## Ca3Ir(CN)3 in P6_3/m
HSE06 with spin–orbit coupling results
Seebeck coefficient Sa of the undoped material at 900 K: -618 μV K⁻¹
undoped c-axis Seebeck coefficient at 900 K: -426 μV K⁻¹

## Ba2Mg2P3 in C2/m
r2SCAN with spin–orbit coupling results
remark: The undoped crystal's own electrons and holes change the coefficient by 10 μV/K or more up to 10¹⁸ per cm³ at 600 K and up to 10¹⁹ at 900 K, and the second set's often at heavier doping and lower temperature too. Those values, of which some even have their sign reversed, hang on the gap, and on giving electrons and holes the same relaxation time. r2SCAN usually makes a gap too narrow. HSE06 gives these bands a gap of 0.94 eV
undoped Seebeck coefficient at 300 K: -196 μV K⁻¹
undoped Seebeck coefficient at 600 K: -149 μV K⁻¹
undoped Seebeck coefficient at 900 K: -131 μV K⁻¹